r²SCAN, an upper bound run on AlF₆Li₃ (R3) finished: potential well depth ΔE of the polar state = 9.3 meV atom⁻¹, energy barrier for polarization reversal = 21.9 meV atom⁻¹